DFT results

Ca1 K2 Te2 in I41/acd, No. 142; HSE06 hybrid DFT; calculated E_g (direct) 3.16 eV
Al4 As1 Ga2 P5 in P3m1, No. 156; HSE06 hybrid DFT; photon energy at which the absorption coefficient reaches 10 μm⁻¹ 3.755 eV; reflectivity at 589 nm 24.18 %; index of refraction n for 589 nm light 2.935; k at 589 nm 0.000; index of refraction n for 193 nm light 2.233; k at 193 nm 2.839
Mo2 V1 in I4/mmm, No. 139; r²SCAN+SOC; DOS within ~0.2 eV of E_F 0.482 states/eV per atom; Fermi-surface average of v_F 7.057 10⁵ m/s
ordered CdTe0.75S0.25 in I-42m, No. 121, (001) facet; r²SCAN+rVV10; surface energy per unit area 0.49 J/m2
rock-salt HfC, (100) facet; RPBE (remark: on (100), O next to Hf, H to C and Hf); dissociation barrier of adsorbed H2O (RPBE) 0.35 eV; transition-state energy E_TS for dissociative adsorption of H2O with the RPBE functional -0.021 eV
Mn2 O24 P6 Sn1 V3 in P1, No. 1; r²SCAN+U; hull distance 9 meV per atom; ρ_calc 3.53 g cm⁻³; ΔE_f with SOC -2.459 eV per atom
tetragonal tungsten disilicide (110)/cubic dirhodium phosphide (111) interface; r²SCAN+rVV10; separation work 3.82 J/m2; shortest film–substrate distance 2.38 Å; contact potential difference V_CPD -0.381 eV
Al3 Ca1 Pt2 in P6/mmm, No. 191; r2SCAN meta-GGA; L* 86; CIELAB a* 2; CIELAB b* 14; CIELAB chroma C* 15
ordered MoSe0.5S1.5 in P3m1, No. 156, interstitial H (H(i)); HSE06 hybrid DFT; transition level ε(+/0) measured from the VBM 1.10 eV; donor ionization energy (+/0) 0.07 eV
Ge4 Mn1 Ni3 Y2 in P-4m2, No. 115, -2.4% biaxial strain in (001), no Poisson relaxation; PBEsol+DMFT; long-time d-shell moment in the paramagnet (maximum over sites) 2.632 μ_B; max. instantaneous d moment 3.049 μ_B
Ba1 In2 Rh2 in C2/m, No. 12; r2SCAN meta-GGA; 44 component of the elastic stiffness tensor in Voigt notation 37.3 GPa; 55 component of the elastic stiffness tensor in Voigt notation 28.7 GPa; 66 component of the elastic stiffness tensor in Voigt notation 21.9 GPa; 15 component of the elastic stiffness tensor in Voigt notation -9.8 GPa; 25 component of the elastic stiffness tensor in Voigt notation -5.2 GPa; 35 component of the elastic stiffness tensor in Voigt notation -15.3 GPa
Cu1 Na2 O4 Ti1 in C2/m, No. 12; r²SCAN+U; frequency of the lowest-lying optic mode at the zone centre 22 cm-1